First-principles data

We ran r²SCAN on RbK2CuF8 (space group P2/m) and found that its formation energy relative to the convex hull is 24 meV per atom, its cohesive energy is 3.26 eV/atom and its ρ$_{calc}$ is 3.31 g/cm^3.
When KBaSiO3(OH) (space group P21) is calculated with r²SCAN, the formation energy relative to the convex hull is 22 meV per atom, the cohesive energy is 5.22 eV/atom and the ρ$_{calc}$ is 3.66 g/cm^3.
We ran r²SCAN on Ba$_7$Sn(BO$_3$)$_6$ (space group R-3, rhombohedral) and found that its formation energy relative to the convex hull is 0.0 meV per atom, its cohesive energy is 6.22 eV/atom, its ρ$_{calc}$ is 4.99 g/cm^3 and its E$_{form}$ (SOC) is -2.915 eV/atom.
When the potassium yttrium gallium bromide K$_2$YGaBr$_6$ (space group R3, rhombohedral) is calculated with r2SCAN+rVV10, the formation energy relative to the convex hull is 78 meV per atom, the cohesive energy is 3.55 eV/atom and the ρ$_{calc}$ is 3.39 g/cm^3.
We ran r2SCAN+U on MnV(PO$_4$)$_2$(OH)$_2$ (space group P-1, triclinic) and found that its formation energy relative to the convex hull is 46 meV per atom and its ρ$_{calc}$ is 3.33 g/cm^3.
When rhombohedral TmDy3Na4Se8 (space group R-3m) is calculated with r2SCAN+rVV10, the formation energy relative to the convex hull is 1 meV per atom and the ρ$_{calc}$ is 5.77 g/cm^3.
When C$_{14}$H$_{26}$AuF$_6$N$_{10}$Ni$_2$O$_4$P (space group P-1, triclinic) is calculated with r2SCAN+rVV10, the formation energy relative to the convex hull is 212 meV per atom, the cohesive energy is 4.46 eV/atom, the ρ$_{calc}$ is 2.18 g/cm^3 and the E$_{form}$ (SOC) is -0.547 eV/atom.
When SmYNCl$_3$ (space group C2/m, monoclinic) is calculated with r²SCAN (remark: 4f levels left out), the formation energy relative to the convex hull is 6 meV per atom and the ρ$_{calc}$ is 4.19 g/cm^3.